Q: What does HSE06 + spin-orbit coupling give for electrons as charge carriers in ScCl3 (scandium chloride) in No. 148?
A: The peak τ-scaled power factor σS²/τ at 300 K is 27 ×10¹⁰ W/(m K² s), the peak τ-scaled power factor σS²/τ at 600 K is 31 ×10¹⁰ W/(m K² s) and the peak τ-scaled power factor σS²/τ at 900 K is 29 ×10¹⁰ W/(m K² s).

Task: estimate the r2SCAN result for Cu2Ni6V in No. 189.
Answer: mean Bader charge on vanadium atoms 0.97 e, mean Bader charge on nickel atoms -0.16 e and mean Bader charge on copper atoms 0.01 e

Task: estimate the MACE-MPA-0 (machine-learned potential) result for ScHf3Zr2 in P-62m.
Answer: E_form -0.01 eV per atom

Task: estimate the PBEsol on HSE06 bands result for holes in β-germanium nitride (remark: At their thermal speed the carriers would travel less than 0.5 nm between collisions, so transport in bands, which the calculation assumes, doesn't hold).
Answer: ħω_max 115 meV

Q: What does r2SCAN give for AgCaF3 (100) in No. 62 (outermost layer 2 F, subsurface AgF)?
A: The surface formation energy is 0.56 J/m2.

Task: estimate the r2SCAN result for Pb2(BO3)F in P63/m (at 300 K).
Answer: κ_L 0.82 W m-1 K-1, isotopically pure lattice thermal conductivity 0.82 W m-1 K-1, polycrystalline lattice thermal conductivity (100 nm grain size) 0.73 W m-1 K-1, lattice component of thermal diffusivity 0.42 mm²/s and volumetric heat capacity at constant volume 1.96 MJ/(m³ K)

Q: What does r2SCAN give for Zn2Ag2MgSr in No. 164?
A: The 4d orbital population per Ag atom (occupied states) is 9.9, the mean energy of the filled silver 4d states measured from the Fermi level is -5.18 eV, the 3d orbital population per Zn atom (occupied states) is 10 and the mean energy of the filled zinc 3d states measured from the Fermi level is -7.46 eV.

Q: What does a learned potential, harmonic, on a structure that the potential relaxed and DFT didn't give for Pb13Ga2Y5 in No. 123 (element: Y)?
A: The lowest Γ-point optical phonon frequency from a machine-learned potential (negative if imaginary) is 17 cm^-1, the MLIP highest zone-center phonon frequency without the non-analytical correction is 162 cm^-1, the MLIP-predicted frequency of the softest cell-doubling mode (negative for an unstable mode) is 9 cm^-1, the most negative phonon frequency (MLIP, 0 if no imaginary modes) is 0 cm^-1, the highest phonon frequency from a machine-learned interatomic potential is 162 cm^-1 and the average vibrational frequency calculated with a machine-learned force field is 76 cm^-1.

Task: estimate the the study of a defect (r2SCAN, along one configuration coordinate) result for Bi on Sn's site in MgBeSn2P4 in I-4.
Answer: defect luminescence FWHM at 300 K 0.25 eV and defect Huang-Rhys factor S 5.1

Task: estimate the PBEsol result for phi-AgIn2 in I4/mcm.
Answer: frequency of the lowest Γ-point optical mode (negative values denote imaginary frequencies) 51.78 cm^-1

Q: What does HSE06 give for CsAlW2O8 (cesium aluminum tungstate) in No. 164?
A: The calculated minimum direct energy gap is 6.30 eV, the calculated band gap with SOC is 6.28 eV and the calculated minimum direct band gap with spin-orbit coupling is 6.28 eV.

Task: estimate the r2SCAN result for Ru2NiSc6 in No. 69.
Answer: shortest Sc–Ru bond length 2.73 Å and shortest Sc–Ni bond length 2.74 Å

Task: estimate the PBEsol result for Mg2LaP2 in No. 164.
Answer: cell volume per atom 21.8 A^3/atom

Task: estimate the r2SCAN+rVV10 result for the CoSi(001)–CuPd(110) interface (remark: this method failed its lab check).
Answer: work of separation W_sep 3.67 J/m2, W_ad (capped at 2γ_metal) 3.67 J/m2 and θ_c 28 deg

Q: What does r2SCAN+U+rVV10 give for MnNiRb2Br6 in No. 225?
A: The m(Ni) is -1.59 Bohr magnetons and the m(Mn) is 4.47 Bohr magnetons.

Q: What does r2SCAN+U give for Mg2Ta2VO8 in C2/c?
A: The ΔE to next VB (same spin) is 0.02 eV.

Task: estimate the r2SCAN result for Ga2CuAsS2 (100) in No. 119 (remark: on (100), C next to Ga, H to S).
Answer: r²SCAN barrier height E_b for dissociative chemisorption of gaseous CH4 1.301 eV, r²SCAN barrier height ΔE‡ for dissociating adsorbed CH4 1.42 eV and r2SCAN transition-state energy for CH4 dissociation 1.30 eV

Q: What does SCAN+rVV10 give for Ni2Cu4Pt in No. 2?
A: The average DOS within approximately ±0.2 eV of the Fermi level is 0.706 states/eV per atom.

Task: estimate the r2SCAN result for GaYSr2S5 in No. 36 (300 K).
Answer: median group velocity of heat-carrying phonons along the direction of lowest thermal conductivity 2.0 km s⁻¹ and median lifetime of heat-carrying phonons along the direction of lowest thermal conductivity 17 ps

Q: What does r2SCAN+rVV10 give for ZnCuRh2Ca4 in No. 187?
A: The second-order elastic constant C11 is 80.4 GPa, the second-order elastic constant C12 is 47.1 GPa, the second-order elastic constant C13 is 14.0 GPa, the second-order elastic constant C33 is 29.5 GPa and the second-order elastic constant C44 is 6.3 GPa.

Q: What does r2SCAN give for AlCuPt2 in No. 123?
A: The electrical resistivity along the a axis at 300 K is 12 μΩ-cm and the resistivity ρ_c at T = 300 K is 9.1 μΩ-cm.

Task: estimate the r2SCAN result for Cu6NiSc2 in No. 12.
Answer: magnitude of C_Q(Ni) 24.2 MHz and position of the highest-frequency peak in the nickel NQR spectrum 12.1 MHz

Q: What does HSE06 give for Zn4HgSe2Te3 in No. 160 (-2.4% uniaxial strain parallel to [11-20])?
A: The calculated band gap is 0.51 eV.

Q: What does r2SCAN give for Mn5Sb4 in I4/m?
A: The logarithmic volume derivative of the magnetic moment is 0.44 and the bulk modulus of elasticity is 40.4 GPa.